Computed values

Ni1 O1 Zr3 (Cmcm)
functional: PBEsol
ρ<sub>calc</sub>: 7.41 g/cm³
decomposition energy (negative if stable): -30 meV per atom
total DOS at the Fermi energy: 0.63 per eV per atom

Cl2 La1 O2 Pm1 (P4mm)
functional: r²SCAN
E(VB) − E(VB−1): 0.00 eV

C<sub>7</sub>H<sub>12</sub>N<sub>6</sub> (P-1)
functional: r²SCAN+rVV10
mean C Bader volume: 8.0 Å3
mean H Bader volume: 4.8 Å3
mean N Bader volume: 13.8 Å3

Dy3GaS6 (Cmc21)
functional: r²SCAN
distance between the nearest gallium and sulfur atoms: 2.26 Å
distance between the nearest dysprosium and sulfur atoms: 2.67 Å

Cr1 Ge1 O6 Pd1 (P4<sub>2</sub>nm)
functional: HSE06
calculated energy gap: 2.22 eV

Au1 In1 Mg5 (P4/mmm)
functional: r²SCAN
mean Mg Bader volume: 8.2 Å3
mean Au Bader volume: 55.0 Å3
mean In Bader volume: 55.4 Å3

Si<sub>0.55</sub>Sr<sub>0.23</sub>P<sub>0.22</sub>O<sub>1.88</sub> glass
functional: r²SCAN+rVV10
remark: a learned potential made the glass
volumetric mass density: 2.910 g/cm³
Young's modulus (Y): 60.050 GPa
average cation coordination number: 4.646
bond length averaged over all bonds: 1.926 Å
ΔE<sub>form</sub>: -2.932 eV per atom

Ba1 Cu1 F7 Fe1 (C2)
functional: r²SCAN+U
B/G ratio: 2.66
longitudinal acoustic velocity: 4.50 km/s
shear-wave speed c<sub>s</sub>: 2.25 km/s
average sound speed v<sub>avg</sub>: 2.53 km/s
Debye temperature: 319 K
minimum lattice thermal conductivity: 0.90 W/mK